Calculated properties

With r2SCAN meta-GGA, we obtain for RbPtNp2S4 (space group Cmcm) a Rb 4p orbital occupancy per atom of 6.0, a centre of gravity of the occupied Rb 4p states with respect to the Fermi energy of -11.35 eV, a Pt 5d orbital occupancy per atom of 8.9, a centre of gravity of the occupied Pt 5d states with respect to the Fermi energy of -2.99 eV, a Np 6d orbital occupancy per atom of 2.1 and a Np 5f orbital occupancy per atom of 4.1.

With r2SCAN meta-GGA, we obtain for Pb2HgSnSe2S2 (space group Pm) (remark: doubtful: it includes the strain energy of another functional's geometry) an E_form of -0.4 eV/atom.

With r²SCAN+rVV10, we obtain for cubic cesium strontium chloride (space group Pm-3m) a B/G of 2.04, a v_l of 3.67 km/s, a transverse sound velocity of 2.00 km/s, a v_m of 2.23 km/s, a Debye temperature of 202 K and a minimum lattice thermal conductivity of 0.39 W/m-K.

With r2SCAN meta-GGA, we obtain for TiZn12 (space group I4/mmm) a ⟨V_Bader⟩(Ti) of 13.6 Å^3 and a ⟨V_Bader⟩(Zn) of 14.4 Å^3.